| Formula | Space group | Case | Theory | Remark | Result |
|---|---|---|---|---|---|
| Ba5V5O14 | C2 | - | r²SCAN+U | - | hole mass 4° off the a-axis 1.4 m₀; b-axis hole effective mass 3.6 m₀; effective hole mass along a direction tilted 4° from the normal to the a–b plane 27 m₀ |
| In2Al2P3As | R3m | +3% biaxial strain in the (0001) plane, other dimensions held | hybrid DFT (HSE06) | - | computed smallest valence-to-conduction band gap at the same k-point 1.407 eV; energy difference ΔE with respect to the unstrained lattice 22.63 meV per atom; mean in-plane normal stress in the tension-positive convention 4.793 GPa |
| Y5Ga2B8 | P4/mbm | - | DFT (r2SCAN) | - | ε1 at 633 nm 2.6; Im(ε) at 633 nm 17 |
| BaAg2SiSe2S2 | C2 | - | r²SCAN and r²SCAN+rVV10 | signs depend on the cell's orientation | linear electro-optic coefficient r32 -2.64 pm/V; linear electro-optic coefficient r43 -2.54 pm/V; linear electro-optic coefficient r12 2.51 pm/V; linear electro-optic coefficient r61 2.21 pm/V; linear electro-optic coefficient r22 0.88 pm/V; linear electro-optic coefficient r63 -0.52 pm/V |
| Ac2AsH2Cl | P-3m1 | - | DFT (r2SCAN) | - | average electron effective mass 0.40 m₀ |
| amorphous SiO2/largely crystalline HfO2 with an oxide layer of 50% Rb and 50% Ta | - | - | r²SCAN with HSE06's opening | a learned potential made the glass | computed Eg(slab) 4.634 eV |
| InTe2Se | P21/m | - | r²SCAN+rVV10 | - | 44 component of the elastic stiffness tensor in Voigt notation 5.6 GPa; 55 component of the elastic stiffness tensor in Voigt notation 5.3 GPa; 66 component of the elastic stiffness tensor in Voigt notation 26.5 GPa; 15 component of the elastic stiffness tensor in Voigt notation 1.9 GPa; 25 component of the elastic stiffness tensor in Voigt notation 1.7 GPa; 35 component of the elastic stiffness tensor in Voigt notation 3.3 GPa |
| Mg5TeSe4 | I-4m2 | - | hybrid DFT (HSE06) | - | electronic contribution to the dielectric constant 4.42; optical index n 2.10; Δn 0.000; reflectance in the transparent region below the gap 0.126; electronic polarizability 34.8 Å³ per formula unit |
| CO2 | Pbcn | - | HISS | - | computed smallest valence-to-conduction band gap at the same k-point 9.335 eV |
| Sr2BiFeO6 | Fm-3m | - | r²SCAN+U | - | energy above hull (E_hull) 32 meV per atom; density 6.68 g/cm3; formation enthalpy with spin-orbit coupling -2.107 eV per atom |
| Rh7Ga | Fm-3m | +2.4% uniaxial strain along [001], other dimensions held | hybrid DFT (HSE06) | - | density of states within about 0.2 eV of the Fermi energy 0.823 states/eV per atom; energy difference ΔE with respect to the unstrained lattice 9.176 meV per atom; σ (uniaxial, tension positive) 8.835 GPa |
| La2Fe2Si2C | C2/m | - | DFT (r2SCAN) | - | enthalpy of formation -0.51 eV per atom |
| Mg2AlO2(BO3) | Pbam | - | hybrid DFT (HSE06) | - | computed lowest direct bandgap 7.39 eV |
| Ti6Nb2Bi | P21/m | - | DFT (r2SCAN) | - | computed band gap with SOC 0.00 eV |
| Hf2TaSe3Te3 | P3m1 | -3% biaxial strain in the (0001) plane | rVV10 | - | lowest zone-centre optic mode frequency (negative when imaginary) 18.11 cm⁻¹ |
| Ti3Nb2B6 | Cmmm | - | DFT (r2SCAN) | - | mean imaginary part of the interband dielectric function from 800 to 2500 nm 26 |